Simulation summary

NbAlC (P4/nmm, tetragonal) | revPBE | formation energy -0.3 eV atom⁻¹
Ga3AlP4 (I-42m), on the lattice of Ga3AlAs4 | HSE06@PBE | computed energy gap 2.0 eV
Pd2PtCdTl2 (Cmmm) | GGA-PBEsol | electrical resistivity at 300 K 11 μΩ·cm
Na<sub>3</sub>BiO<sub>3</sub> (I-43m, cubic) | r²SCAN | crystallographic density D<sub>x</sub> 4.88 g/cm^3 | energy relative to competing phases -78 meV per atom | cohesive energy per atom 3.57 eV atom⁻¹